DFT results

formula	system	functional	energy of the disordered local moment (DLM) state above the ordered state [meV per spin]	local magnetic moment size in the magnetically disordered state relative to the ordered state [%]	pressure change ΔP induced by magnetic disorder [GPa]
spinel Fe₂MnO₄	transition: Curie	r2SCAN	105	101	1.1